First-principles data

Sn₃Cu₄Ca₂Ge [P4̄m2] was studied in DFT-r2SCAN, where its real part of the dielectric function at 633 nm equals -7.7 and its ε2 at 633 nm equals 7.7. YbAuSb [P63mc] was studied in DFT-r2SCAN, where its real part of the dielectric function at 633 nm equals 15 and its ε2 at 633 nm equals 14. Within DFT-r2SCAN, Al₃Pt₂Y [P6/mmm] is found to have a real part of the dielectric function at 633 nm of -6.8 and an ε2 at 633 nm of 12. Within DFT-r2SCAN, ZrLa₃ [I4/mmm] is found to have a real part of the dielectric function at 633 nm of -15 and an ε2 at 633 nm of 25. Within r²SCAN+rVV10, Sr4GaBi4 [P42/nmc] is found to have a real part of the dielectric function at 633 nm of 11 and an ε2 at 633 nm of 6.7. Bi₅NiBa₂ [I4mm] was studied in r²SCAN+rVV10, where its real part of the dielectric function at 633 nm equals -8.6 and its ε2 at 633 nm equals 15. NbNiP2 [P63/mmc] was studied in DFT-r2SCAN, where its real part of the dielectric function at 633 nm equals 6.9 and its ε2 at 633 nm equals 18. Within r²SCAN+rVV10, BiGaSe [P3m1] is found to have a real part of the dielectric function at 633 nm of 6.6 and an ε2 at 633 nm of 2.2. Within DFT-r2SCAN, PdRh₅Zr₆ [Immm] is found to have a real part of the dielectric function at 633 nm of -4.8 and an ε2 at 633 nm of 8.7. Within r²SCAN+rVV10, BiY₂Sb [R3̄m] is found to have a real part of the dielectric function at 633 nm of 8.9 and an ε2 at 633 nm of 12. Within DFT-r2SCAN, ZnTi₂ [Cmcm] is found to have a real part of the dielectric function at 633 nm of 4.4 and an ε2 at 633 nm of 23. Within DFT-r2SCAN, PtRhHfMg [F4̄3m] is found to have a real part of the dielectric function at 633 nm of -3.4 and an ε2 at 633 nm of 6.8. Within DFT-r2SCAN, TiFeCuAl [F-43m] is found to have a real part of the dielectric function at 633 nm of 4.1 and an ε2 at 633 nm of 17. Within DFT-r2SCAN, Ga₂Au₃La [C2/m] is found to have a real part of the dielectric function at 633 nm of -9.2 and an ε2 at 633 nm of 16. Within DFT-r2SCAN, GaCu₁₈ [R3̄] is found to have a real part of the dielectric function at 633 nm of -11 and an ε2 at 633 nm of 7.2. ordered V₃Ge₀.₅Si₀.₅ [Pm3̄] was studied in DFT-r2SCAN, where its real part of the dielectric function at 633 nm equals 2.7 and its ε2 at 633 nm equals 32. Sn₆Mg₆Ba [Immm] was studied in DFT-r2SCAN, where its real part of the dielectric function at 633 nm equals -2.3 and its ε2 at 633 nm equals 32. PdAu8In2 [C2/m] was studied in DFT-r2SCAN, where its real part of the dielectric function at 633 nm equals -12 and its ε2 at 633 nm equals 12. Within r²SCAN+rVV10, La₃Ba₅Te₈ [R3̄m] is found to have a real part of the dielectric function at 633 nm of 3.5 and an ε2 at 633 nm of 0.83. Within DFT-r2SCAN, SnRu₅Ta₄ [P4/mmm] is found to have a real part of the dielectric function at 633 nm of 15 and an ε2 at 633 nm of 19. Within DFT-r2SCAN, AlIrSrSi₂ [I4̄m2] is found to have a real part of the dielectric function at 633 nm of 3.9 and an ε2 at 633 nm of 20. Within DFT-r2SCAN, Ga₂Zn₂Ag₃ [C2/m] is found to have a real part of the dielectric function at 633 nm of -23 and an ε2 at 633 nm of 20. ordered In₃.₇₅Ga₀.₂₅Sn [P4/mmm] was studied in DFT-r2SCAN, where its real part of the dielectric function at 633 nm equals -42 and its ε2 at 633 nm equals 20. Y8RhGe3Te4 [R-3m] was studied in r²SCAN+rVV10, where its real part of the dielectric function at 633 nm equals 6.6 and its ε2 at 633 nm equals 12. Within DFT-r2SCAN, CoSrGe₂ [R3̄m] is found to have a real part of the dielectric function at 633 nm of -1.9 and an ε2 at 633 nm of 9.4. Au₆CuBa₂Si [R3̄m] was studied in DFT-r2SCAN, where its real part of the dielectric function at 633 nm equals -4.2 and its ε2 at 633 nm equals 12. Within DFT-r2SCAN, CuAgAl2 [Cmcm] is found to have a real part of the dielectric function at 633 nm of -16 and an ε2 at 633 nm of 44. Sr2Au4SnSi3 [P-4m2] was studied in DFT-r2SCAN, where its real part of the dielectric function at 633 nm equals -3.7 and its ε2 at 633 nm equals 11. Within DFT-r2SCAN, Au₂NpSi₂ [I4/mmm] is found to have a real part of the dielectric function at 633 nm of 3.8 and an ε2 at 633 nm of 19. V4MoIr5 [P4/mmm] was studied in DFT-r2SCAN, where its real part of the dielectric function at 633 nm equals 9.5 and its ε2 at 633 nm equals 37. Within DFT-r2SCAN, Zn₁₂Ag₅Sr₂ [R3̄m] is found to have a real part of the dielectric function at 633 nm of -17 and an ε2 at 633 nm of 13. Within DFT-r2SCAN, Pt₇ScBa₂As₃ [I4̄m2] is found to have a real part of the dielectric function at 633 nm of -0.35 and an ε2 at 633 nm of 16.